{"compound": "Ta2O3(TeO3)2", "space_group": "P21/c", "system": "self-trapped hole", "method": "r²SCAN", "trapping energy [eV]": 0.71, "level above valence band [eV]": 1.81, "distortion energy [eV]": 1.10, "hopping barrier [eV]": 0.30}
{"compound": "Cu2MgSSe3Si", "space_group": "Cm, No. 8", "system": "self-trapped hole (STH)", "method": "r²SCAN", "remark": "no self-trapped carrier was found", "trapping energy [eV]": 0.00}